First-principles data

With GGA-PBEsol, we obtain for TiNbCN in P4/mmm a cell volume (Z = 1) of 40.74 Å³.
Calculations on ZrTiS2Se2 in P3m1 with PBE+D3(BJ)-ATM yield a cell volume of 128.8 Å³ and a number of formula units Z of 1.